First-principles data

NpCuNaSe$_3$ in Cmcm, no. 63
functional: r2SCAN
volume: 24 Å3/atom

CrNb$_6$ in C2/m, no. 12
functional: PET-OMat-S (machine-learned potential)
wavenumber of the lowest-lying optical phonon at the Brillouin zone centre (negative if imaginary): 83.81 1/cm